Q: What does r²SCAN give for UCrSe$_3$ (#62) (evaluated at temperature T = 600 K)?
A: The lattice thermal conductivity κ$_L$ is 0.64 W/(m K), the lattice thermal conductivity κ$_l$ in the absence of isotopic disorder is 0.64 W/(m K), the κ$_{lat}$ (grain size 100 nm) is 0.58 W/(m K), the lattice heat diffusivity is 0.35 mm²/s, the isochoric heat capacity per unit volume is 1.80 MJ/(m³ K) and the heat-capacity-weighted mean anharmonic linewidth relative to frequency (%) is 5.9.

Q: What does r2SCAN+rVV10 with HSE06 band edges give for Se vacancy in monoclinic As2Se3 (P21/c) (site 4e at 0.13 0.62 0.6, in the growth that favours it most) (remark: further charges may be stable)?
A: The defect formation energy of the +2 charge state for E$_F$ at the valence band edge is 0.28 eV, the defect formation energy of the +1 charge state for E$_F$ at the valence band edge is 0.82 eV, the defect formation energy of the 0 charge state for E$_F$ at the valence band edge is 0.72 eV, the defect formation energy of the -1 charge state for E$_F$ at the valence band edge is 2.41 eV and the defect formation energy of the -2 charge state for E$_F$ at the valence band edge is 4.78 eV.

Q: What does r²SCAN give for SrSbAsO$_6$ (#149) (evaluated at temperature T = 600 K)?
A: The lattice thermal conductivity κ$_L$ is 4.6 W/(m K), the lattice thermal conductivity κ$_l$ in the absence of isotopic disorder is 4.6 W/(m K), the κ$_{lat}$ (grain size 100 nm) is 3.7 W/(m K), the lattice heat diffusivity is 1.7 mm²/s, the isochoric heat capacity per unit volume is 2.79 MJ/(m³ K) and the heat-capacity-weighted mean anharmonic linewidth relative to frequency (%) is 2.2.

Q: What does r2SCAN with HSE06's shift give for amorphous Si-Al-O-N (cation ratio Si:Al = 79:21, N/(N+O) = 0.7) (remark: a learned potential made the glass)?
A: The computed E$_{Tauc}$ is 4.836 eV and the index of refraction at 633 nm is 1.904.

Q: What does r²SCAN give for HfNiPdZn (I-4m2)?
A: The absorptive part ε$_2$ of the interband dielectric function averaged from 800 to 2500 nm is 35.

Task: estimate the r²SCAN result for Ti$_3$O$_3$N$_2$ (#63).
Answer: electron Fröhlich coupling constant 1.56, polaronic binding energy of a conduction electron 142 meV, electron-polaron mass m$_{pol}$ 1.6 m_0, Fröhlich polaron coupling constant for holes 1.26, E$_b$ (hole polaron) 115 meV and polaronic hole mass 1.2 m_0

Q: What does r2SCAN+SOC give for GaZnPdPt (#99) (in the unit cell of PtPdAgGa)?
A: The DOS within ~0.2 eV of E$_F$ is 0.292 states/eV per atom and the average electron speed at the Fermi level is 8.043 10⁵ m/s.

Task: estimate the HSE06 result for LiPt$_3$Sr$_2$Sb$_4$ (#115).
Answer: formation energy per atom -0.91 eV per atom

Task: estimate the r²SCAN result for In$_4$MgCa (#71).
Answer: Mg quadrupolar coupling magnitude 4.94 MHz, highest nuclear quadrupole resonance frequency of magnesium 1.34 MHz, V$_{zz}$ at the In nucleus 4.77 ×10²¹ V/m², indium electric field gradient (EFG) asymmetry parameter 0.26, In quadrupolar coupling magnitude 89.0 MHz and highest nuclear quadrupole resonance frequency of indium 14.8 MHz

Task: estimate the PBEsol+SOC result for InScEr$_2$O (#123).
Answer: net spin moment 0.88 μB per atom

Q: What does r2SCAN+U give for PtFeNa$_4$O$_6$ (#5)?
A: The intraband plasma frequency is 0.99 eV, the rms band velocity at the Fermi level is 0.91 ×10⁵ m/s, the bulk resistivity × electron mean free path is 49.2 ×10⁻¹⁶ Ω m², the ħω_p,min is 0.88 eV, the maximum Drude plasma frequency is 1.06 eV and the best-axis ρλ is 44.8 ×10⁻¹⁶ Ω m².

Q: What does r2SCAN+rVV10 give for C8H20AlNO (P-1)?
A: The ratio of bulk modulus to shear modulus is 1.94, the longitudinal sound velocity is 3.98 km/s, the transverse sound velocity is 2.20 km/s, the average acoustic velocity is 2.45 km/s, the Debye temperature is 363 K and the minimum phonon thermal conductivity is 1.2 W/(m K).

Task: estimate the r²SCAN result for Np$_2$U$_3$P$_2$ (#12).
Answer: distance between nearest neptunium atoms 2.42 angstrom, minimum uranium–neptunium bond distance d$_{min}$ 2.53 angstrom and minimum uranium–phosphorus bond distance d$_{min}$ 2.77 angstrom

Task: estimate the r²SCAN result for AgSr$_2$SbO$_6$ (#14).
Answer: constant-volume specific heat capacity at 298 K 0.398 J g⁻¹ K⁻¹

Q: What does r²SCAN give for Fe$_3$GdSi$_2$ (#191)?
A: The ρ$_{calc}$ is 7.26 g/cm³, the E$_{compound}$ − E$_{competing}$ phases is 46 meV atom⁻¹, the E$_{coh}$ is 4.97 eV per atom and the density of states at the Fermi energy is 0.23 per eV per atom.

Q: What does r²SCAN give for Ga$_3$Au$_3$Sr (#59)?
A: The interband part of Im ε(ω) at a photon energy of 3 eV is 11 and the interband part of Im ε(ω) at a photon energy of 5 eV is 5.3.

Task: estimate the r2SCAN+SOC result for electrons in paraelectric LiNbO3 (R-3c).
Answer: absolute Seebeck coefficient S(T = 600 K) at doping level N = 1e+18 cm⁻³ -721 μV K⁻¹, absolute Seebeck coefficient S(T = 600 K) at doping level N = 1e+19 cm⁻³ -523 μV K⁻¹, absolute Seebeck coefficient S(T = 600 K) at doping level N = 1e+20 cm⁻³ -326 μV K⁻¹ and absolute Seebeck coefficient S(T = 600 K) at doping level N = 1e+21 cm⁻³ -142 μV K⁻¹

Q: What does r2SCAN+U give for MnCuNa$_2$O$_4$ (#10)?
A: The formation energy relative to the convex hull is 42 meV atom⁻¹ and the ρ$_{calc}$ is 4.31 g/cm³.

Task: estimate the r2SCAN with HSE06's shift result for amorphous Ge–Si–Se (8 at.% Ge, 36 at.% Si and 56 at.% Se) (remark: a learned potential made the glass).
Answer: index of refraction at 1550 nm 2.432

Q: What does r²SCAN give for Co$_3$ScSi$_2$ (#191)?
A: The intraband plasma frequency is 4.15 eV, the rms band velocity at the Fermi level is 4.73 ×10⁵ m/s, the bulk resistivity × electron mean free path is 14.9 ×10⁻¹⁶ Ω m², the ħω_p,min is 2.52 eV, the maximum Drude plasma frequency is 6.25 eV and the best-axis ρλ is 7.16 ×10⁻¹⁶ Ω m².

Task: estimate the r²SCAN result for a Ta substitutional on Zr (site 2 of 2) in Zr$_2$HfSc (#62) (on 1 of 16 sublattice sites).
Answer: energy of substitution 0.59 eV

Task: estimate the r²SCAN result for HfMg$_6$O$_8$ (#225).
Answer: computed E$_{gap}$ 5.29 eV

Q: What does r2SCAN+rVV10 give for TiNaCsS$_3$ (#15)?
A: The V$_{zz}$ at the Cs nucleus is 6.74 ×10²¹ V/m², the cesium electric field gradient (EFG) asymmetry parameter is 0.46, the Cs quadrupolar coupling magnitude is 0.559 MHz, the highest nuclear quadrupole resonance frequency of cesium is 0.117 MHz, the V$_{zz}$ at the Na nucleus is -0.31 ×10²¹ V/m² and the sodium electric field gradient (EFG) asymmetry parameter is 0.66.

Task: estimate the r2SCAN+D3(BJ) result for AsOF (#9) (under 8 GPa pressure).
Answer: m$_e$* 0.87 m_0